## C14 ScFe$_{2}$
r²SCAN results
N(E$_{F}$): 0.69 per eV per atom

## Ti4NbB6 [Cmmm]
r²SCAN results
N(E$_{F}$): 0.42 per eV per atom

## La$_{3}$Cu$_{4}$Sn$_{4}$ [Immm]
r²SCAN results
N(E$_{F}$): 0.25 per eV per atom

## Ca$_{2}$ScSe$_{3}$ [Fddd]
r²SCAN results
N(E$_{F}$): 0.44 per eV per atom

## La2MgZr [P4/mmm]
r²SCAN results
N(E$_{F}$): 1.05 per eV per atom

## CoIrAl$_{2}$ [P4/mmm]
r²SCAN results
N(E$_{F}$): 0.19 per eV per atom

## Zr$_{8}$C$_{4}$O$_{3}$ [C2/m]
r²SCAN results
N(E$_{F}$): 0.34 per eV per atom

## La$_{2}$TiAu$_{3}$Al$_{4}$ [P-4m2]
r²SCAN results
N(E$_{F}$): 0.69 per eV per atom

## Fe$_{2}$MnGa [F-43m]
r²SCAN results
N(E$_{F}$): 0.37 per eV per atom

## CaNi4In [F-43m]
r²SCAN results
N(E$_{F}$): 0.59 per eV per atom

## Fe$_{2}$IrPd [Pmmm]
r²SCAN results
N(E$_{F}$): 0.56 per eV per atom

## RuPtAg [P4/nmm]
r²SCAN results
N(E$_{F}$): 0.64 per eV per atom

## Ti5VCo4 [P4/mmm]
r²SCAN results
N(E$_{F}$): 0.70 per eV per atom

## Mn$_{4}$FeNi$_{15}$ [P4/mmm]
r²SCAN results
N(E$_{F}$): 0.41 per eV per atom

## Cu5Au [P4/mmm]
r²SCAN results
N(E$_{F}$): 0.28 per eV per atom

## Sc$_{5}$Mg$_{2}$Rh$_{2}$In [P4/mbm]
r²SCAN results
N(E$_{F}$): 0.75 per eV per atom